Computed values

| compound | symmetry | functional | interband spacing to the next-higher band at the electron band edge [eV] | smallest separation ΔE_min to the next band for near-edge hole states [eV] | hole effective mass in the lightest direction [m_0] | highest hole effective mass in any crystal direction [m_0] | splitting between the spin-up and spin-down valence band maxima [eV] | VB1–VB2 splitting at the VBM [eV] |
|---|---|---|---|---|---|---|---|---|
| Ba(N₃)Cl | P2₁/m, #11 | r²SCAN | 0.57 | 0.00 | 3.96 | 20.15 | 0.00 | 0.04 |